Compound; Symmetry; Functional; Field gradient Vzz (Cs) [×10²¹ V/m²]; Field gradient's asymmetry (Cs); Quadrupole coupling size (Cs) [MHz]; Highest NQR line (Cs) [MHz]; Field gradient Vzz (Bi) [×10²¹ V/m²]; Field gradient's asymmetry (Bi)
cesium bismuth magnesium iodide (CsBiMgI6); P312; r²SCAN+rVV10; -4.37; 0.00; 0.363; 0.078; -1.44; 0.00